DFT results

Ca2TeSe [P4/nmm] by PBEsol -> unit-cell volume 454.1 Å³, number of formula units Z 4, volume per atom 28.38 Å³